First-principles data

| Compound | Space group | Functional | Remark | Result |
|---|---|---|---|---|
| SrCo3O4 | No. 221 | PET-OMat-S (machine-learned potential) | - | conventional cell volume 96.94 Å³; number of formula units Z 1 |
| NiAlAm3S7 | P63 | DFT (r2SCAN) | - | conventional cell volume (Z = 2) 514.1 Å³; volume per atom 21.42 Å³ |
| W2Co3 | No. 43 | DFT (r2SCAN) | - | conventional cell volume 492.6 Å³; number of atoms in the cell 40; volume per atom 12.31 Å³ |
| Cs2S3 | Cmc21 | r²SCAN+rVV10 | - | unit-cell volume (Z = 4) 667.4 Å³ |
| Sc2Se3 | No. 62 | DFT (PBEsol) | - | conventional cell volume 407.1 Å³; number of formula units Z 4 |
| Sc3Mn18Sn19 | No. 8 | DFT (r2SCAN) | - | unit cell volume 1630 Å³; number of atoms in the cell 80 |
| CeSi2 | No. 191 | BEEF-vdW | - | cell volume V (3 atoms) 59.46 Å³ |
| KScNb2O6 | No. 123 | DFT (r2SCAN) | - | volume of the unit cell (Z = 1) 125.8 Å³ |
| Ni3AgCo2Sn2 | No. 6 | DFT (r2SCAN) | doubtful | unit cell volume (8 atoms) 110.1 Å³ |
| SbP3N6 | No. 215 | r²SCAN+rVV10 | - | volume of the conventional unit cell 567.6 Å³; number of atoms in the cell 40; volume per atom 14.19 Å³ |
| AgCuSn | No. 9 | DFT (PBEsol) | - | volume of the conventional unit cell 206.6 Å³; number of atoms in the cell 12 |
| cubic SrZrO3 | - | hybrid DFT (HSE06) | - | volume of the conventional unit cell 70.80 Å³; number of atoms in the cell 5; volume per atom 14.16 Å³ |
| BaSbSe2F | No. 2 | r²SCAN+rVV10 | - | cell volume (Z = 4) 541.2 Å³ |
| Li2IrBr6 | No. 162 | vdW-DF2 | - | cell volume V 243.4 Å³; number of formula units Z 1; volume per atom 27.04 Å³ |
| CsCl-type LaMg | - | DFT (PBE) | - | volume of the conventional unit cell (Z = 1) 62.44 Å³; volume per atom 31.22 Å³ |
| ScZr2Al | Cmcm | DFT (r2SCAN) | - | cell volume V 338.1 Å³; number of atoms in the cell 16; volume per atom 21.13 Å³ |
| LuAgF4 | No. 166 | DFT (PBE) | doubtful | volume of the unit cell (hexagonal axes) 269.6 Å³; number of atoms in the cell 18; volume per atom 14.98 Å³ |
| La4Si3 | No. 63 | DFT (r2SCAN) | - | cell volume (Z = 4) 769.2 Å³ |
| Sr2MoO4 | No. 64 | r²SCAN+U | - | unit-cell volume 810.9 Å³; number of formula units Z 8; volume per atom 14.48 Å³ |
| In6AlAsP2Sb4 | No. 8 | DFT (PBEsol) | - | unit cell volume (28 atoms) 836.2 Å³; volume per atom 29.86 Å³ |
| MoRu | P-3m1 | DFT (PBE) | - | conventional cell volume (4 atoms) 59.56 Å³; volume per atom 14.89 Å³ |
| Cd2CrMoO8 | No. 119 | MACE-MPA-0 (machine-learned potential) | - | cell volume V 345.5 Å³; number of formula units Z 2 |
| RhCuAl4 | No. 97 | PET-OMat-S (machine-learned potential) | - | volume of the unit cell 184.7 Å³; number of atoms in the cell 12; volume per atom 15.39 Å³ |
| UCo4Ga | No. 216 | DFT (LDA) | - | volume of the conventional unit cell (Z = 4) 295.8 Å³; volume per atom 12.32 Å³ |